Calculated properties

With BEEF-vdW, we obtain for chalcopyrite silver gallium telluride an enthalpy of formation of -0.28 eV per atom. In the lab, it shows a formation enthalpy of -119.6 kJ/mol (298 K, EMF).
With PBEsol, we obtain for MgPb2SnTe3S (Pm) an enthalpy of formation of -0.50 eV per atom.
With r2SCAN, we obtain for OPuSe (P4/nmm) an enthalpy of formation of -2.66 eV per atom.
Calculations on ClFH4K6 (C2/m) with HSE06 yield an enthalpy of formation of -0.94 eV per atom.
Calculations on Ca9Te2Se (C2/m) with BEEF-vdW yield an enthalpy of formation of -0.76 eV per atom.
With r2SCAN+rVV10, we obtain for Br6CsSc2 (C2/m) an enthalpy of formation of -1.92 eV per atom.
Calculations on SrTaIr (P4/nmm) with r2SCAN yield an enthalpy of formation of -0.44 eV per atom.
With r2SCAN, we obtain for CaN3Zr2 (C2/m) an enthalpy of formation of -1.82 eV per atom.
With r2SCAN, we obtain for Ge2NpRh2 (I4/mmm) an enthalpy of formation of -0.80 eV per atom.
With HSE06, we obtain for Cl5Cs2Tl3 (C2/m) an enthalpy of formation of -1.47 eV per atom.
With RPA@r2SCAN, we obtain for Al2BP3 (I-4m2) an enthalpy of formation of -0.49 eV per atom.
Calculations on CaF6Hf (Fm-3m) with LDA yield an enthalpy of formation of -4.05 eV per atom.
With HSE06, we obtain for AuPdPtTi (I-4m2) an enthalpy of formation of -0.74 eV per atom.
With r2SCAN, we obtain for S5Sr6 (C2/m) an enthalpy of formation of -2.22 eV per atom.
With r2SCAN, we obtain for Ag3Au2Y4 (P-3m1) an enthalpy of formation of -0.52 eV per atom.
With r2SCAN+rVV10, we obtain for Ba3In2P4 (Pnnm) an enthalpy of formation of -1.02 eV per atom.